{"formula": "orthorhombic CoZr3Si2", "sg": "Pnma, #62", "xc": "DFT (r2SCAN)", "average Bader volume per Zr atom [Å3]": 15.4, "average Bader volume per Co atom [Å3]": 16.3, "average Bader volume per Si atom [Å3]": 22.0}
{"formula": "orthorhombic Ni2ScCaSi4", "sg": "Amm2, #38", "xc": "DFT (r2SCAN)", "average Bader volume per Ca atom [Å3]": 12.3, "average Bader volume per Sc atom [Å3]": 11.4, "average Bader volume per Ni atom [Å3]": 15.5, "average Bader volume per Si atom [Å3]": 17.7}
{"formula": "Hg2BeTe3", "sg": "Cmc21", "xc": "r2SCAN+rVV10", "average Bader volume per Hg atom [Å3]": 28.6, "average Bader volume per Be atom [Å3]": 3.1, "average Bader volume per Te atom [Å3]": 39.6}
{"formula": "tetragonal Pt6PdSb", "sg": "P4/mmm, #123", "xc": "DFT (r2SCAN)", "average Bader volume per Pd atom [Å3]": 13.9, "average Bader volume per Pt atom [Å3]": 16.4, "average Bader volume per Sb atom [Å3]": 14.5}
{"formula": "tetragonal Cu3La4O4S4", "sg": "I-42m, #121", "xc": "DFT (r2SCAN)", "average Bader volume per La atom [Å3]": 19.1, "average Bader volume per Cu atom [Å3]": 12.7, "average Bader volume per O atom [Å3]": 12.9, "average Bader volume per S atom [Å3]": 25.1}
{"formula": "Ag3Zn4", "sg": "P63/m", "xc": "DFT (r2SCAN)", "average Bader volume per Ag atom [Å3]": 17.6, "average Bader volume per Zn atom [Å3]": 13.7}
{"formula": "rhombohedral ordered GeTe0.75Se0.25", "sg": "R3m, #160", "xc": "r2SCAN+rVV10", "average Bader volume per Ge atom [Å3]": 20.7, "average Bader volume per Te atom [Å3]": 33.1, "average Bader volume per Se atom [Å3]": 29.1}
{"formula": "tetragonal Cu3GeSe4", "sg": "I-42m, #121", "xc": "DFT (r2SCAN)", "average Bader volume per Cu atom [Å3]": 14.7, "average Bader volume per Ge atom [Å3]": 16.6, "average Bader volume per Se atom [Å3]": 27.0}
{"formula": "C21H14N2O", "sg": "P21", "xc": "r2SCAN+rVV10", "average Bader volume per C atom [Å3]": 10.8, "average Bader volume per H atom [Å3]": 6.2, "average Bader volume per O atom [Å3]": 16.0, "average Bader volume per N atom [Å3]": 13.5}
{"formula": "Hf3Fe2Ga4", "sg": "C2/m", "xc": "DFT (r2SCAN)", "average Bader volume per Hf atom [Å3]": 15.0, "average Bader volume per Fe atom [Å3]": 15.1, "average Bader volume per Ga atom [Å3]": 18.2}
{"formula": "Ca2Mn3O8", "sg": "C2/m", "xc": "r2SCAN+U", "average Bader volume per Ca atom [Å3]": 12.1, "average Bader volume per Mn atom [Å3]": 6.7, "average Bader volume per O atom [Å3]": 13.2}
{"formula": "orthorhombic MgLa2Ge3", "sg": "Pnma, #62", "xc": "DFT (r2SCAN)", "average Bader volume per La atom [Å3]": 24.1, "average Bader volume per Mg atom [Å3]": 7.2, "average Bader volume per Ge atom [Å3]": 32.0}
{"formula": "Y2Zr2GaSb", "sg": "I4mm", "xc": "DFT (r2SCAN)", "average Bader volume per Y atom [Å3]": 18.5, "average Bader volume per Zr atom [Å3]": 20.7, "average Bader volume per Ga atom [Å3]": 32.7, "average Bader volume per Sb atom [Å3]": 38.2}
{"formula": "hexagonal rubidium magnesium trichloride", "sg": "P63/mmc, #194", "xc": "r2SCAN+rVV10", "average Bader volume per Rb atom [Å3]": 27.7, "average Bader volume per Mg atom [Å3]": 5.3, "average Bader volume per Cl atom [Å3]": 31.1}
{"formula": "CaCO3", "sg": "P-1", "xc": "DFT (r2SCAN)", "average Bader volume per Ca atom [Å3]": 11.9, "average Bader volume per C atom [Å3]": 3.1, "average Bader volume per O atom [Å3]": 15.0}
{"formula": "Hf3Fe2Zn3", "sg": "P-62m", "xc": "DFT (r2SCAN)", "average Bader volume per Hf atom [Å3]": 15.0, "average Bader volume per Fe atom [Å3]": 16.8, "average Bader volume per Zn atom [Å3]": 17.9}
{"formula": "monoclinic CdCuCsO2", "sg": "P2/c, #13", "xc": "DFT (r2SCAN)", "average Bader volume per Cs atom [Å3]": 34.8, "average Bader volume per Cu atom [Å3]": 16.0, "average Bader volume per Cd atom [Å3]": 16.7, "average Bader volume per O atom [Å3]": 15.7}
{"formula": "orthorhombic Ag2Yb", "sg": "Imma, #74", "xc": "DFT (r2SCAN)", "average Bader volume per Yb atom [Å3]": 18.0, "average Bader volume per Ag atom [Å3]": 24.4}
{"formula": "rhombohedral Ti2AsSe2", "sg": "R-3m, #166", "xc": "r2SCAN+rVV10", "average Bader volume per Ti atom [Å3]": 9.9, "average Bader volume per As atom [Å3]": 23.6, "average Bader volume per Se atom [Å3]": 28.5}
{"formula": "triclinic C18H20Au2N8", "sg": "P-1, #2", "xc": "r2SCAN+rVV10", "average Bader volume per Au atom [Å3]": 28.8, "average Bader volume per C atom [Å3]": 9.4, "average Bader volume per N atom [Å3]": 16.9, "average Bader volume per H atom [Å3]": 5.3}
{"formula": "triclinic Ca4P6O19", "sg": "P-1, #2", "xc": "DFT (r2SCAN)", "average Bader volume per Ca atom [Å3]": 12.1, "average Bader volume per P atom [Å3]": 2.8, "average Bader volume per O atom [Å3]": 16.0}
{"formula": "cubic Ru4CaP12", "sg": "Im-3, #204", "xc": "DFT (r2SCAN)", "average Bader volume per Ca atom [Å3]": 12.9, "average Bader volume per Ru atom [Å3]": 15.4, "average Bader volume per P atom [Å3]": 15.6}
{"formula": "Ti5Si2C3", "sg": "R-3m", "xc": "DFT (r2SCAN)", "average Bader volume per Ti atom [Å3]": 8.8, "average Bader volume per Si atom [Å3]": 20.8, "average Bader volume per C atom [Å3]": 12.7}
{"formula": "tetragonal FeLaP", "sg": "P4/nmm, #129", "xc": "r2SCAN+rVV10", "average Bader volume per La atom [Å3]": 29.2, "average Bader volume per Fe atom [Å3]": 10.9, "average Bader volume per P atom [Å3]": 21.2}
{"formula": "CaPdCd2", "sg": "Pnma", "xc": "DFT (r2SCAN)", "average Bader volume per Ca atom [Å3]": 14.9, "average Bader volume per Pd atom [Å3]": 24.3, "average Bader volume per Cd atom [Å3]": 25.1}
{"formula": "triclinic Ta2LaO5N", "sg": "P1, #1", "xc": "DFT (r2SCAN)", "average Bader volume per La atom [Å3]": 18.0, "average Bader volume per Ta atom [Å3]": 9.4, "average Bader volume per O atom [Å3]": 13.2, "average Bader volume per N atom [Å3]": 15.1}
{"formula": "monoclinic AlLiB2O5", "sg": "C2/c, #15", "xc": "DFT (r2SCAN)", "average Bader volume per Li atom [Å3]": 3.3, "average Bader volume per Al atom [Å3]": 3.5, "average Bader volume per B atom [Å3]": 1.6, "average Bader volume per O atom [Å3]": 18.1}
{"formula": "cubic SnWNb6", "sg": "Pm-3, #200", "xc": "DFT (r2SCAN)", "average Bader volume per Nb atom [Å3]": 16.7, "average Bader volume per W atom [Å3]": 22.2, "average Bader volume per Sn atom [Å3]": 22.6}
{"formula": "Na2InSbCl6", "sg": "R3", "xc": "r2SCAN+rVV10", "average Bader volume per Na atom [Å3]": 9.2, "average Bader volume per In atom [Å3]": 31.2, "average Bader volume per Sb atom [Å3]": 19.8, "average Bader volume per Cl atom [Å3]": 34.2}
{"formula": "monoclinic Ti2PuLi3S6", "sg": "C2/m, #12", "xc": "DFT (r2SCAN)", "average Bader volume per Li atom [Å3]": 3.7, "average Bader volume per Pu atom [Å3]": 19.1, "average Bader volume per Ti atom [Å3]": 9.9, "average Bader volume per S atom [Å3]": 27.6}
{"formula": "tetragonal Zn5AuPd4", "sg": "P4/mmm, #123", "xc": "DFT (r2SCAN)", "average Bader volume per Pd atom [Å3]": 16.7, "average Bader volume per Au atom [Å3]": 19.5, "average Bader volume per Zn atom [Å3]": 11.3}
{"formula": "hexagonal Pd4La8O21", "sg": "P63cm, #185", "xc": "DFT (r2SCAN)", "average Bader volume per La atom [Å3]": 18.0, "average Bader volume per Pd atom [Å3]": 10.8, "average Bader volume per O atom [Å3]": 12.9}